Computed values

BiMg2FeO6 (R3) by r2SCAN+rVV10 => total magnetic moment 0.00 μB/formula unit
CeB4C2 (I4/mmm, tetragonal) by DFT-PBE => total magnetic moment 0.25 μB/formula unit
V4Si (R-3, rhombohedral) by DFT-r2SCAN => total spin moment per formula unit 0.00 μB
HgP2 (P6_3/mmc, hexagonal) by r2SCAN+rVV10 => total spin moment per formula unit 0.00 μB
VSnO4 (Pmn2_1, orthorhombic) by DFT-HSE06 (remark: another spin order may be lower) => total magnetic moment 1.00 μB per formula unit
Ca2FeRh4B4 (Fmmm, orthorhombic) by DFT-r2SCAN => total magnetic moment 0.00 μB/formula unit
rutile MoO2 by DFT-PBEsol => magnetic moment per formula unit 1.92 μB
PbIn2Zr2S4 (P-3m1) by DFT-PBEsol => magnetic moment 0.00 μB/formula unit
CsGa2Al2Sb3Te2 (P-4m2, tetragonal) by r2SCAN+rVV10 => net moment per formula unit 0.00 μB
Sc4AsSe4 (I4/m, tetragonal) by DFT-r2SCAN => total magnetic moment per formula unit 0.00 μB
CaCuF6 (R-3) by PBEsol+SOC (remark: another spin order may be lower) => total spin moment 1.00 μB/formula unit
CsGdO2 (P6_3/mmc, hexagonal) by DFT-HSE06 => magnetic moment 0.00 μB per formula unit